DFT results

Cs2In2As2O7 [Imm2, orthorhombic] by r²SCAN shifted to the HSE06 gap => lowest photon energy with direct absorption coefficient α_dir ≥ 1 μm⁻¹ 4.16 eV, calculated absorption edge offset above Eg 0.13 eV, lowest photon energy with direct absorption coefficient α_dir ≥ 10 μm⁻¹ 4.56 eV, direct contribution to the absorption coefficient at 589 nm 0.00 per μm, photovoltaic efficiency limit of a 0.5 μm film from direct optical transitions 0.0 %
HgTcO4F [C2/m, monoclinic] by r²SCAN+rVV10 shifted to the HSE06 gap => lowest photon energy with direct absorption coefficient α_dir ≥ 1 μm⁻¹ 3.99 eV, calculated absorption edge offset above Eg 0.25 eV, lowest photon energy with direct absorption coefficient α_dir ≥ 10 μm⁻¹ 4.32 eV, direct contribution to the absorption coefficient at 589 nm 0.00 per μm, photovoltaic efficiency limit of a 0.5 μm film from direct optical transitions 0.0 %
YbCrF6 (ytterbium chromium fluoride) [R-3, rhombohedral] by r²SCAN+U shifted to the HSE06 gap => lowest photon energy with direct absorption coefficient α_dir ≥ 1 μm⁻¹ 4.69 eV, calculated absorption edge offset above Eg 0.03 eV, lowest photon energy with direct absorption coefficient α_dir ≥ 10 μm⁻¹ 4.70 eV, direct contribution to the absorption coefficient at 589 nm 0.00 per μm, photovoltaic efficiency limit of a 0.5 μm film from direct optical transitions 0.0 %
TbDyNBrCl2 [C2/m, monoclinic] by r²SCAN+rVV10 shifted to the HSE06 gap (remark: 4f levels left out) => lowest photon energy with direct absorption coefficient α_dir ≥ 1 μm⁻¹ 3.60 eV, calculated absorption edge offset above Eg 0.79 eV, lowest photon energy with direct absorption coefficient α_dir ≥ 10 μm⁻¹ 4.40 eV, direct contribution to the absorption coefficient at 589 nm 0.00 per μm, photovoltaic efficiency limit of a 0.5 μm film from direct optical transitions 0.6 %